r2SCAN+rVV10 run on Zn2S3 (I212121) finished: magnetic moment = 0.00 μB/formula unit
r²SCAN run on C14 Nb2Ni3Si finished: net magnetic moment = 3.04 μB per formula unit
r²SCAN run on Be3Eu4F2Ge3 (No. 160) (remark: the magnetic order is undecided) finished: magnetic moment per formula unit = 28.06 μB
r²SCAN run on Be2GaN5Si2 (No. 9) finished: magnetic moment = 0.00 μB/formula unit